Simulation summary

Crystal & Symmetry & Method & Remark & Result \\
\hline
rhombohedral Ga$_5$N$_2$P$_2$As & R3m & AM05 & - & volume of the unit cell (hexagonal axes) 517.9 Å³; number of formula units Z 3 \\
tetragonal SrGeTi$_2$O$_6$ & P4mm & MACE-MPA-0 (machine-learned potential) & doubtful: it relaxed to a cell whose proportions differ from the given one's by over 8% & unit-cell volume (Z = 1) 141.1 Å³ \\
rhombohedral zirconium molybdenum nitride (ZrMoN$_2$) & R$\bar{3}$m & SevenNet-l3i5 (machine-learned potential) & - & volume of the conventional unit cell (hexagonal axes, 12 atoms) 137.1 Å³; volume per atom 11.43 Å³ \\
orthorhombic hafnium gallium antimonide (Hf$_{10}$Ga$_3$Sb$_3$) & Fmm2 & r²SCAN & - & unit cell volume (Z = 4) 1297 Å³ \\
tetragonal lithium lead tantalum oxide (LiPb$_2$TaO$_5$) & P4mm & vdW-DF-cx & - & volume of the unit cell (Z = 1) 132.7 Å³; volume per atom 14.74 Å³ \\
orthorhombic samarium indium sulfide (SmInS$_3$) & Pmc2$_1$ & HSE & - & cell volume V 232.3 Å³; number of atoms in the cell 10 \\
orthorhombic AlIn$_3$P$_3$Sb & Amm2 & PET-MAD-S 1.6 (machine-learned potential) & - & conventional cell volume 423.9 Å³; number of formula units Z 2 \\
rhombohedral magnesium zinc titanium oxide (MgZnTi$_2$O$_6$) & R3 & GGA-PBEsol & - & unit cell volume (hexagonal axes) 306.8 Å³; number of formula units Z 3 \\